[r²SCAN+rVV10] PtIrTe4 [P2/m], 193Ir Mössbauer spectrum: chemical isomer shift of Ir relative to iridium metal = -0.49 mm/s
[r2SCAN meta-GGA] YRhIrGe2 [I-4m2], 193Ir Mössbauer spectrum: chemical isomer shift of Ir relative to iridium metal = -0.54 mm/s
[r2SCAN meta-GGA] RbIrCdIn2 [P4/mmm, no. 123], 193Ir Mössbauer spectrum: chemical isomer shift of Ir relative to iridium metal = -0.17 mm/s
[r2SCAN meta-GGA] TaWIr2 [P4/mmm, no. 123], 193Ir Mössbauer spectrum: chemical isomer shift of Ir relative to iridium metal = 0.83 mm/s
[r2SCAN meta-GGA] Y3Mg3IrCuZn [P-6, no. 174], 193Ir Mössbauer spectrum: chemical isomer shift of Ir relative to iridium metal = 2.18 mm/s
[r2SCAN meta-GGA] Ni15IrZn4 [P4/mmm, no. 123], 193Ir Mössbauer spectrum: chemical isomer shift of Ir relative to iridium metal = 0.85 mm/s
[r2SCAN meta-GGA] CdIrF6 [R-3, no. 148], 193Ir Mössbauer spectrum: chemical isomer shift of Ir relative to iridium metal = -1.77 mm/s
[r2SCAN meta-GGA] Ti4Co3Ir [R-3m, no. 166], 193Ir Mössbauer spectrum: chemical isomer shift of Ir relative to iridium metal = 2.30 mm/s